* sodium cyanate (R3m, no. 160): PBE0 computed energy band gap 6.70 eV